Formula & Space group & Case & Functional & Remark & Result \\
\hline
Ba₃In₂O₅Cl₂ & I4/mmm & hole carriers & HSE06 + SOC & - & Seebeck coefficient at 300 K (doping 1e+18 per cm³) 553 μV/K; Seebeck coefficient at 300 K (doping 1e+19 per cm³) 355 μV/K; Seebeck coefficient at 300 K (doping 1e+20 per cm³) 159 μV/K; Seebeck coefficient at 300 K (doping 1e+21 per cm³) 23 μV/K \\
SiAs4Se8 & F-43m & holes & r2SCAN + SOC & The undoped crystal's own electrons and holes change the coefficient by 10 μV/K or more up to 10¹⁸ per cm³ at 600 K and up to 10¹⁹ at 900 K, and the second set's often at heavier doping and lower temperature too. Those values, of which some even have their sign reversed, hang on the gap, and on giving electrons and holes the same relaxation time. r2SCAN usually makes a gap too narrow. HSE06 gives these bands a gap of 0.98 eV & Seebeck coefficient at 300 K (doping 1e+18 per cm³) 576 μV/K; Seebeck coefficient at 300 K (doping 1e+19 per cm³) 380 μV/K; Seebeck coefficient at 300 K (doping 1e+20 per cm³) 200 μV/K; Seebeck coefficient at 300 K (doping 1e+21 per cm³) 58 μV/K \\
BaAu₂SnS₄ & I222 & hole carriers & HSE06 + SOC & - & Seebeck coefficient at 300 K (doping 1e+18 per cm³) 433 μV/K; Seebeck coefficient at 300 K (doping 1e+19 per cm³) 238 μV/K; Seebeck coefficient at 300 K (doping 1e+20 per cm³) 79 μV/K \\
GeSi₂As₃ & C2/m & hole carriers & r2SCAN + SOC & The undoped crystal's own electrons and holes change the coefficient by 10 μV/K or more up to 10¹⁸ per cm³ at 900 K, and the second set's often at heavier doping and lower temperature too. Those values hang on the gap, and on giving electrons and holes the same relaxation time. r2SCAN usually makes a gap too narrow. HSE06 gives these bands a gap of 1.24 eV & Seebeck coefficient at 300 K (doping 1e+18 per cm³) 530 μV/K; Seebeck coefficient at 300 K (doping 1e+19 per cm³) 333 μV/K; Seebeck coefficient at 300 K (doping 1e+20 per cm³) 140 μV/K; Seebeck coefficient at 300 K (doping 1e+21 per cm³) 17 μV/K \\